Calculations on RuPd2Pt9 in P4/mmm with r2SCAN yield a states at the Fermi level of 1.45 per eV per atom.

Calculations on RbPbCl₃ in R-3 with r²SCAN+rVV10 yield an energy above hull of 60 meV/atom, a cohesive energy of 3.33 eV/atom, a density of 3.75 g/cm³ and a formation energy with spin-orbit coupling of -1.695 eV/atom.

Calculations on HfTaMn₂ in P4/mmm with r2SCAN yield a bulk modulus of 201 GPa.

With SevenNet-l3i5 (machine-learned potential), we obtain for GaAlB₃N₅ in R3m (-0.75% biaxial strain in the (0001) plane) an energy relative to the unstrained cell of 1.780 meV/atom and a mean in-plane stress, positive in tension of -4.895 GPa.

With r²SCAN+rVV10, we obtain for Fr₃K₂AgSb₂ in R-3m a calculated band gap of 1.24 eV.

Calculations on Ba₂Pt₂In in C2/c with r2SCAN yield an elastic constant (C46) of 3.4 GPa.

Calculations on a GdB₆/β-Ga₂O₃(-201) Schottky contact with r2SCAN yield an interface energy of -2.25 J/m².

With MN15, we obtain for Te₂SeSO₈ in Cm a calculated band gap of 6.08 eV.

Calculations on a P_Si center in Ag₂HgSiS₄ in I-42m with r²SCAN with HSE06 band edges yield a transition level above valence band (+1/0) of 1.51 eV and a transition level below conduction band (+1/0) of 0.02 eV.

Calculations on LaCoSn2Bi in P4/mmm with r²SCAN+rVV10 yield a resistivity times mean free path along worst axis of 17.5 ×10⁻¹⁶ Ω m².

Calculations on Ni₈As in I4/mmm with r2SCAN yield a states at the Fermi level per eV per atom of its element (Ni 3d) of 0.89, a states at the Fermi level per eV per atom of its element (As 4s) of 0.10 and a states at the Fermi level per eV per atom of its element (As 4p) of 0.24.

With phonons alone in PBEsol, at 300 K, we obtain for Pd₅InAs in P4/mmm a mean free path of electrons at 300 K of 31.8 nm.

Calculations on Nb(110) on N-ended Ti₃AlN(111) with r²SCAN+rVV10 yield a work of separation of 4.29 J/m², a work of adhesion (at most twice the metal's surface energy) of 4.29 J/m², a contact angle of 43 degrees and a spacing of 1.33 Å.

Calculations on Ni₂AuZn in Cmmm with r2SCAN yield a formation energy of -0.05 eV/atom.

Calculations on InTiF₄ in Cmc2₁ with r²SCAN+U yield a density of 4.16 g/cm³ and an energy above competing phases of 35 meV/atom.

With r²SCAN+U, we obtain for YMg30CrO32 in P4/mmm a field gradient Vzz (Y) of 1.97 ×10²¹ V/m², a field gradient's asymmetry (Y) of 0.00, a field gradient Vzz (Cr) of -0.33 ×10²¹ V/m², a field gradient's asymmetry (Cr) of 0.00, a quadrupole coupling size (Cr) of 1.21 MHz and a highest NQR line (Cr) of 0.604 MHz.

With r²SCAN+U, we obtain for Ba₂NiTe₃O₁₂ in R-3m a distance to the next valence band of its spin of 0.02 eV.

Calculations on the (101) NbRh₅In₄ surface in P4/mmm (11.9 Å film) with WC yield a density of states within about 0.2 eV of the Fermi level of 0.584 states/eV per atom.

Calculations on I4/mmm Ba2ZrS4(001) on R-3c Al2O3(01-12) with r²SCAN+rVV10 with HSE06 band edges yield a valence offset (film less substrate) of 2.21 eV and a conduction offset (film less substrate) of -4.63 eV.

Calculations on CsPbGaTe₃ in Cmcm with r²SCAN+rVV10 yield a field gradient Vzz (Ga) of -6.52 ×10²¹ V/m², a field gradient's asymmetry (Ga) of 0.42, a quadrupole coupling size (Ga) of 27.0 MHz and a highest NQR line (Ga) of 13.9 MHz.

Calculations on UVI₆ in C2/m with r²SCAN+U+rVV10 yield a volume of 40.5 Å³/atom.

With r2SCAN, we obtain for CuSnO(AsO₄) in C2/c (remark: has imaginary modes; may be too low, without LO-TO splitting) a highest phonon frequency of 878 cm-1.

Calculations on Ca₅Pb₄Al in P4/mmm with PET-OMAD-S (machine-learned potential) yield a lowest optical phonon at the zone centre (negative if imaginary) of 29.04 cm⁻¹.

Calculations on CuBS₂ in P2₁ (-0.75% uniaxial strain along [001]) with HSE06 yield a volume of 16.1 Å³/atom.

Calculations on Ti₂NiIr₂AgAl₂ in P-4m2 with r2SCAN yield a field gradient Vzz (Ti) of -0.39 ×10²¹ V/m², a field gradient's asymmetry (Ti) of 0.48, a quadrupole coupling size (Ti) of 2.31 MHz, a highest NQR line (Ti) of 0.484 MHz, a field gradient Vzz (Ni) of -0.40 ×10²¹ V/m² and a field gradient's asymmetry (Ni) of 0.20.

With SevenNet-0 (machine-learned potential), we obtain for LiMgAsO4 in I-4 a bulk modulus of 50 GPa.

With r²SCAN+rVV10, we obtain for Ba₆Te₅Se in C2/m an electrons per atom (filled shells, Ba 5p) of 6.0, a band centre from the valence band top (filled shells, Ba 5p) of -12.48 eV, an electrons per atom (filled shells, Te 5s) of 1.9, a band centre from the valence band top (filled shells, Te 5s) of -9.26 eV, an electrons per atom (filled shells, Te 5p) of 5.4 and a band centre from the valence band top (filled shells, Te 5p) of -0.94 eV.

Calculations on TaRu₅ in Cmmm with rev-vdW-DF2 yield a density of states within about 0.2 eV of the Fermi level of 1.014 states/eV per atom.

With r²SCAN+rVV10, we obtain for sulvanite-type Cu₃NbTe₄ (at 300 K) a cubic forces at classical thermal displacements percent of harmonic of 19, a four phonon percent of heat carrying phonons scattering of 9 and a tunnelling percent of conductivity of 1.

With r2SCAN, we obtain for Mg2Rh5ZnAs2 in P4/mbm a states at the Fermi level per eV per atom of its element (Rh 4d) of 0.33, a states at the Fermi level per eV per atom of its element (Zn 3d) of 0.007, a states at the Fermi level per eV per atom of its element (As 4s) of 0.047 and a states at the Fermi level per eV per atom of its element (As 4p) of 0.16.

Calculations on Sr₂CaRh₄Sb₃ in P-4m2 with r2SCAN yield an interband ε2 (0.5 eV) of 43, an interband ε2 (0.75 eV) of 34, an interband ε2 (1 eV) of 33, an interband ε2 (1.25 eV) of 20, an interband ε2 (1.5 eV) of 12 and an interband ε2 (2 eV) of 14.

With r²SCAN+rVV10, we obtain for a cubic LiZn(100)/tetragonal CdZnTe₂(100) [zincblende (110)] junction (remark: this method failed a lab check: work of separation) a work of separation of 0.90 J/m².